Compound  Space group  Case  Functional  Remark  Result
calcium titanium nitride Ca₄TiN₄  P1̄  Ti monovacancy  r²SCAN with HSE06 band edges  -  number of unpaired electrons (q = +4) 0.00; number of unpaired electrons (q = +3) 1; number of unpaired electrons (q = +2) 0.00; number of unpaired electrons (q = +1) 1; number of unpaired electrons (q = 0) 0.00; number of unpaired electrons (q = -1) 1
molybdenum aluminum germanide Mo₂AlGe₃  P1  -  PBEsol+DMFT at 600 K with a fixed double counting, paramagnetic  -  charge gap of the paramagnetic DMFT solution 0.0 eV; DMFT mass enhancement 1.14; linear specific-heat coefficient γ (DMFT, per f.u.) 5.9 mJ/(mol K²); largest instantaneous local magnetic moment along one axis from DMFT 1.75 μ_B; largest long-lived local moment along one axis in paramagnetic DMFT 0.15 μ_B
intermetallic Hf₂Pt₉Ga  P4/mmm  -  r2SCAN meta-GGA  -  E_form -0.9 eV atom⁻¹
LiEuPS₄  I4₁/acd  -  r2SCAN meta-GGA  -  bulk modulus 29 GPa
GeSb  C2/m  -  r²SCAN+rVV10  -  u_rms(Ge) along a at 298 K 0.129 angstrom; root mean square displacement (RMSD) of Ge along the crystallographic b axis at 298 K 0.102 angstrom; u_rms,∥c(Ge, 298 K) 0.114 angstrom; u_rms(Sb) along a at 298 K 0.124 angstrom; root mean square displacement (RMSD) of Sb along the crystallographic b axis at 298 K 0.107 angstrom; u_rms,∥c(Sb, 298 K) 0.116 angstrom
CoCu3Al4  P4/mmm  -  PBEsol+DMFT  -  largest paramagnetic-state d-shell local moment at long times 0.244 μ_B; max. instantaneous d moment 1.304 μ_B; effective mass enhancement 1.290
zinc iron oxide Zn₃FeO₄  C222  -  r²SCAN+U  -  average volume per atom 12 Å³/atom
intermetallic SrRhIrSn₂  P4/nmm  -  r2SCAN meta-GGA  -  modulus of rigidity (G) 30.7 GPa; Young's modulus 84.3 GPa; transverse contraction ratio 0.37; density 9.25 g/cm3; bulk modulus −V(∂P/∂V) 109 GPa; universal anisotropy factor AU 0.12
intermetallic HfCuSn  P6₃mc  -  PBEsol + SOC  -  electron–phonon coupling constant λ 0.27; share of the total EPC constant due to the three lowest-frequency phonon branches 31 %; Tc 0.00 K; Tc^aniso 0.00 K; electronic specific heat coefficient γ including electron-phonon enhancement 3.0 mJ/(K² mol of formula units); D(EF) including both spins 0.34 per eV per atom
Ca2Ir3Si5  C2/c  -  r2SCAN meta-GGA  -  absorption cross section per particle volume (C_abs/V) for a small sphere immersed in water, 400 to 700 nm 16 μm²/μm³; absorption cross section per particle volume (C_abs/V) for a small sphere immersed in water, 700 to 1350 nm 6.0 μm²/μm³
monoclinic HfO₂  P2₁/c  Mg-for-Hf substitution complexed with a W-for-Hf substitution  HSE06 hybrid DFT  some electrons of W_Hf(-3) may be the host's own  binding energy Eb for Fermi energy at the conduction band edge (energy released on pairing) -0.59 eV
intermetallic Ba₃Pd₆Pb₅  Immm  -  DFT (PBEsol)  -  average volume per atom 24 Å³/atom
Hf6FeP2  P-62m  -  r2SCAN meta-GGA  -  D(EF) with spin-orbit interaction 0.65 per eV per atom; binding energy per atom relative to free atoms (SOC included) 6.00 eV atom⁻¹
amorphous Si75Ti14Ca11 oxide  -  -  r²SCAN+rVV10  a learned potential made the glass  density 2.499 g/cm3; Young's modulus 62.664 GPa; avg. CN of cations 4.322; mean bond length 1.780 angstrom; formation energy -3.047 eV atom⁻¹
Li₂Ga₂Se₃S  C2  -  r2SCAN meta-GGA  -  directionally averaged hole effective mass (harmonic mean) 0.532 m₀; median ħω of optical transitions 6.279 eV; mixing energy relative to LiGaS₂ and LiGaSe₂ in the I4̄2d structure 3.164 meV atom⁻¹
Lu₂O₂(O₂)  C2/m  free holes  r²SCAN + SOC  -  (S²σ/τ)_max at T = 300 K 11 ×10¹⁰ W/(m K² s); (S²σ/τ)_max at T = 600 K 33 ×10¹⁰ W/(m K² s); (S²σ/τ)_max at T = 900 K 46 ×10¹⁰ W/(m K² s)